Calculated properties

r2SCAN+rVV10 run on PtP2O6F2 in P-3, at 300 K finished: lattice thermal conductivity along the a axis within a single 100 nm grain = 5.9 W/mK, lattice thermal conductivity κL of an individual 100 nm crystallite along the b axis = 5.9 W/mK, single-grain lattice thermal conductivity κl (c axis, 100 nm grain) = 0.94 W/mK
DFT-r2SCAN run on Ba2Si3O8 in P21/c, at 600 K finished: lattice thermal conductivity along the a axis within a single 100 nm grain = 0.99 W/mK, lattice thermal conductivity κL of an individual 100 nm crystallite along the b axis = 1.5 W/mK, single-grain lattice thermal conductivity κl (c axis, 100 nm grain) = 0.85 W/mK
r2SCAN+rVV10 run on CaFe2O4-type BaDy2S4, at 600 K finished: lattice thermal conductivity along the a axis within a single 100 nm grain = 1.0 W/mK, lattice thermal conductivity κL of an individual 100 nm crystallite along the b axis = 2.1 W/mK, single-grain lattice thermal conductivity κl (c axis, 100 nm grain) = 1.1 W/mK
DFT-r2SCAN run on Ba2Mn2As2O in C2/m, at 300 K finished: lattice thermal conductivity along the a axis within a single 100 nm grain = 2.8 W/mK, lattice thermal conductivity κL of an individual 100 nm crystallite along the b axis = 2.7 W/mK, single-grain lattice thermal conductivity κl (c axis, 100 nm grain) = 2.0 W/mK